r2SCAN+rVV10 predicts that Pm-3m BaNbO3(100) on P4/nmm TaMoN(001) has an ideal work of separation (W_sep) of 1.57 J/m^2, a d_min (film–substrate) of 2.12 Å and a ΔΦ (BaNbO3 relative to TaMoN) of -0.31 eV.
r2SCAN+rVV10 predicts that Ir(111) on HfN(001) (rock salt structure) (remark: this method failed its lab check) has a separation work of 4.63 J/m^2, a Wad (capped at 2γ_metal) of 4.63 J/m^2 and an equilibrium contact angle of 54 degrees.
r2SCAN+rVV10 predicts that the Ca3WO6 (10-1)/NaInS2 (10-14) interface has an ideal work of separation (W_sep) of 0.79 J/m^2, a d_min (film–substrate) of 2.12 Å and an interface dipole potential step ΔV of -0.10 eV.
r2SCAN+rVV10 gives Au (001) bonded to anti-CdI2-type Nb2C (01−12) a separation work of 3.42 J/m^2, a Wad (capped at 2γ_metal) of 2.79 J/m^2, an equilibrium contact angle of 0 degrees and an equilibrium interfacial distance d0 of 1.77 Å.
r2SCAN+rVV10 predicts that the AgInSe2 (101)/ZnSnAs2 (101) interface, fit 2 has an ideal work of adhesion of 0.70 J/m^2 and a closest approach of atoms across the junction of 2.46 Å.
r2SCAN+rVV10 gives Fm-3m NaBr(100) on I4/mmm Ca4Bi2O(001) an ideal work of separation (W_sep) of 0.304 J/m^2, a d_min (film–substrate) of 3.09 Å and an interface dipole potential step ΔV of -0.705 eV.
r2SCAN+rVV10 gives the SrF2 (110)/cubic Pr2O3 (110) interface an ideal work of separation (W_sep) of 1.74 J/m^2, a d_min (film–substrate) of 2.39 Å and an interface dipole potential step ΔV of -0.0607 eV.
r2SCAN+rVV10 predicts that Co (0001) bonded to scheelite-type PbWO4 (101) (remark: this method failed a lab check: a work of adhesion's change between two substrates) has a separation work of 0.68 J/m^2, a Wad (capped at 2γ_metal) of 0.68 J/m^2 and an equilibrium contact angle of 137 degrees.
r2SCAN+rVV10 gives R-3m Sb(0001) on P-6m2 TaN(10-11) an ideal work of separation (W_sep) of 2.49 J/m^2, a d_min (film–substrate) of 2.87 Å and a ΔΦ (Sb relative to TaN) of 0.147 eV.
r2SCAN+rVV10 predicts that the CaCd2Sb2 (0001)/BaAgP (0001) interface has an ideal work of separation (W_sep) of 1.14 J/m^2, a d_min (film–substrate) of 2.60 Å and an interface dipole potential step ΔV of 1.62 eV.
r2SCAN+rVV10 predicts that the TiSi (001)/Sr3GaN3 (0001) interface (remark: this method failed a lab check: work of separation) has an ideal work of separation (W_sep) of 1.88 J/m^2.
r2SCAN+rVV10 gives the Mn3Ga (001)/MnTiO3 (01-12) interface (remark: this method failed a lab check: work of separation) an ideal work of separation (W_sep) of 1.61 J/m^2.
r2SCAN+rVV10 gives the SrMg (100)/TiO (20-1) interface an ideal work of separation (W_sep) of 1.40 J/m^2, a d_min (film–substrate) of 2.09 Å and a ΔΦ (SrMg relative to TiO) of 0.59 eV.
r2SCAN+rVV10 gives the Mo2C (010)/AlN (10-10) interface (remark: this method failed a lab check: work of separation) an ideal work of separation (W_sep) of 3.35 J/m^2.
r2SCAN+rVV10 predicts that I4/mcm Zr2Ni(211) on I4/mcm KN3(100) (remark: this method failed a lab check: work of separation) has an ideal work of separation (W_sep) of 1.28 J/m^2.
r2SCAN+rVV10 predicts that P-6m2 NbN(10-10) on Fm-3m HfN(100) has an ideal work of separation (W_sep) of 2.53 J/m^2, a d_min (film–substrate) of 2.16 Å and a ΔΦ (NbN relative to HfN) of 3.49 eV.